Calculated properties

We ran MACE-MPA-0 (machine-learned potential) on CsKNb₂O₆ (space group P4/mmm) and found that its conventional cell volume is 139.7 Å³, its number of formula units Z is 1 and its volume per atom is 13.97 Å³.
When ThSe2Cl2 (space group C2/m) is calculated with r2SCAN+D3(BJ), the conventional cell volume (Z = 4) is 592.1 Å³.
When TaNbO₂F₆ (space group C2) is calculated with r2SCAN+rVV10, the conventional cell volume is 533.2 Å³ and the number of formula units Z is 4.
When CoPd (space group R-3m) is calculated with DFT-PBEsol, the conventional cell volume (hexagonal axes) is 76.39 Å³ and the number of atoms in the cell is 6.
We ran DFT (LDA) on SnSi₃ (space group C2/m) and found that its conventional cell volume is 363.5 Å³, its number of formula units Z is 4 and its volume per atom is 22.72 Å³.
We ran DFT-PBEsol on WMo3N4 (space group P-6m2) and found that its conventional cell volume is 79.10 Å³ and its number of formula units Z is 1.
We ran DFT-r2SCAN on Ba₃Pt₂AuAs₃ (space group R32) and found that its conventional cell volume (hexagonal axes, Z = 3) is 718.6 Å³ and its volume per atom is 26.62 Å³.
We ran DFT-r2SCAN on Ta₂WB₂P₂ (space group P6₃/mmc) and found that its conventional cell volume is 174.2 Å³, its number of atoms in the cell is 14 and its volume per atom is 12.44 Å³.
When rock salt lanthanum monoselenide (space group Fm-3m) is calculated with DFT (LDA), the conventional cell volume (Z = 4) is 215.4 Å³.
We ran DFT-r2SCAN on UON (space group F-43m) and found that its conventional cell volume is 151.6 Å³ and its number of formula units Z is 4.
We ran PET-OMAD-S (machine-learned potential) on Zr₅Sn₃Se (space group P6₃/mcm) and found that its conventional cell volume is 377.2 Å³ and its number of atoms in the cell is 18.
When Zr₂₄W₇ReN₄₈ (space group Cm) is calculated with DFT-r2SCAN, the conventional cell volume is 1998 Å³, the number of formula units Z is 2 and the volume per atom is 12.49 Å³.
We ran DFT-HSE06 on LuY₂BiO₆ (space group R3) and found that its conventional cell volume (hexagonal axes, Z = 3) is 441.9 Å³.
When MgZn₃Se₃Te (space group R3m) is calculated with PET-MAD-S 1.6 (machine-learned potential), the conventional cell volume (hexagonal axes) is 601.9 Å³, the number of formula units Z is 3 and the volume per atom is 25.08 Å³.
We ran DFT-r2SCAN on Pb2LiCuS2F2 (space group P-4m2) and found that its conventional cell volume (Z = 1) is 137.8 Å³ and its volume per atom is 17.22 Å³.
When NaCuO (space group I4/mmm) is calculated with PET-OMAD-S (machine-learned potential), the conventional cell volume (24 atoms) is 359.8 Å³ and the volume per atom is 14.99 Å³.
When aluminum arsenate (space group P2₁) is calculated with DFT-r2SCAN, the conventional cell volume (12 atoms) is 196.5 Å³.
When Ti₂PN (space group R-3m) is calculated with r2SCAN+rVV10, the conventional cell volume (hexagonal axes, 12 atoms) is 146.6 Å³ and the volume per atom is 12.22 Å³.
We ran DFT-r2SCAN on Ru₃Rh (space group R-3m) and found that its conventional cell volume (hexagonal axes) is 163.1 Å³, its number of formula units Z is 3 and its volume per atom is 13.59 Å³.
When CsNaCa₂Re₂O₁₀ (space group P4/nmm) is calculated with DFT-r2SCAN, the conventional cell volume is 572.8 Å³ and the number of formula units Z is 2.
We ran DFT (LDA) on Sb2SeTe2 (space group R-3m) and found that its conventional cell volume (hexagonal axes, 30 atoms) is 883.3 Å³.
When GePtF₆ (space group R-3m) is calculated with DFT-PBEsol (remark: doubtful), the conventional cell volume (hexagonal axes, 24 atoms) is 397.1 Å³.
When B8 beryllium selenide is calculated with r2SCAN+rVV10, the conventional cell volume is 58.88 Å³, the number of formula units Z is 2 and the volume per atom is 14.72 Å³.
We ran DFT (LDA) on MnCu4Cd5 (space group P4/mmm) and found that its conventional cell volume is 148.6 Å³ and its number of formula units Z is 1.